PBEsol run on Sc4O (Cmce) finished: density of states within about 0.2 eV of the Fermi level = 1.585 states/eV per atom
r²SCAN+SOC run on Al3AuPt2Zr3(10-10) surface (P-62m), 11.8 Å slab finished: density of states within about 0.2 eV of the Fermi level = 0.527 states/eV per atom
MN15-L run on RuTa2 (P4/mmm) finished: density of states within about 0.2 eV of the Fermi level = 0.770 states/eV per atom
HISS+SOC run on InGa3AsSb3 (Cm), at 1.5 GPa finished: density of states within about 0.2 eV of the Fermi level = 0.331 states/eV per atom
r²SCAN run on PdSn (P63/mmc), (11-20) surface, 6.1 Å film finished: density of states within about 0.2 eV of the Fermi level = 0.448 states/eV per atom
MS1 run on Ti3NiS6 (R-3) finished: density of states within about 0.2 eV of the Fermi level = 0.360 states/eV per atom
AM05 run on AlAs5Ga2Tl2 (R3m) finished: density of states within about 0.2 eV of the Fermi level = 0.034 states/eV per atom
SOGGA run on Ga2Zr (P6/mmm), sheared by +4.5% between the [0001] and [11-20] axes finished: density of states within about 0.2 eV of the Fermi level = 0.194 states/eV per atom, energy relative to the unstrained cell = 10.22 meV/atom, shear stress = 4.235 GPa
WC run on Au2BaMg2 (I4/mmm) finished: density of states within about 0.2 eV of the Fermi level = 0.471 states/eV per atom
HSE06 run on HfPdSi2 (Pmc21), (010) surface, 7.0 Å film finished: density of states within about 0.2 eV of the Fermi level = 0.460 states/eV per atom
PBEsol+SOC run on Cu5FeV2 (P-4m2) (remark: doubtful: the average over energy may be far from the value at the Fermi level itself, and can even change the other way) finished: density of states within about 0.2 eV of the Fermi level = 0.807 states/eV per atom
r²SCAN run on GeTaV (Imma), -2.4% strain applied along the [100] axis finished: density of states within about 0.2 eV of the Fermi level = 0.654 states/eV per atom, energy relative to the unstrained cell = 6.989 meV/atom, uniaxial stress, positive in tension = -6.085 GPa